Calculated properties

Calculations on HfNb4 (R-3m) with PET-OMAD-S (machine-learned potential) yield a unit cell volume (hexagonal axes) of 272.7 Å³, a number of atoms in the cell of 15 and a volume per atom of 18.18 Å³.
Calculations on cubic La5Ir3Al2 (I213, No. 199) with r²SCAN yield a unit cell volume (Z = 4) of 1008 Å³.
Calculations on tetragonal VCoSi2 (P4/mmm, No. 123) with r²SCAN yield a unit cell volume (4 atoms) of 45.88 Å³.
Calculations on CdSb-type ZnSb with r2SCANh yield a cell volume of 390.1 Å³, a number of atoms in the cell of 16 and a volume per atom of 24.38 Å³.
Calculations on tetragonal SrCaO2 (I41/amd, No. 141) with PBEsol+D3(BJ) yield a unit cell volume of 238.4 Å³ and a number of formula units Z of 4.
With SCAN, we obtain for rhombohedral InAl3O6 (R3, No. 146) a volume of the conventional unit cell (hexagonal axes) of 280.8 Å³ and a number of atoms in the cell of 30.
Calculations on Pt3Al (Pm-3m) with DFT-LDA yield a conventional cell volume of 57.39 Å³ and a number of formula units Z of 1.
With r²SCAN, we obtain for tetragonal NaCo2As2 (I4/mmm, No. 139) a volume of the unit cell (Z = 2) of 170.0 Å³.
With r2SCAN+D3(BJ)-ATM, we obtain for tetragonal VSn3 (I4/mmm, No. 139) a unit cell volume (8 atoms) of 182.5 Å³ and a volume per atom of 22.82 Å³.
With MS-B86bl, we obtain for Ag3Sn (Pmm2) (remark: doubtful: it relaxed to a cell whose proportions differ from the given one's by over 8%) a unit cell volume (Z = 1) of 75.20 Å³.
With GGA-PBEsol, we obtain for tetragonal Pb2ZrSnO6 (P4mm, No. 99) a conventional cell volume (Z = 1) of 140.8 Å³.
Calculations on tetragonal Mn2FeIr2CoGa2 (P-4m2, No. 115) with MACE-MPA-0 (machine-learned potential) yield a volume of the conventional unit cell of 106.0 Å³ and a number of formula units Z of 1.
Calculations on monoclinic TaVPd10 (C2/m, No. 12) with BEEF-vdW yield a unit-cell volume of 374.5 Å³ and a number of formula units Z of 2.
With MS0, we obtain for tetragonal BaAuGa3 (I4mm, No. 107) a cell volume of 224.2 Å³ and a number of formula units Z of 2.
Calculations on vacancy-ordered double perovskite Cs2PtCl6 (Fm-3m) with optB88-vdW yield a unit cell volume (36 atoms) of 1054 Å³ and a volume per atom of 29.29 Å³.
Calculations on hexagonal La2Sc3Ni5 (P63/mmc, No. 194) with r²SCAN yield a unit cell volume (20 atoms) of 403.4 Å³.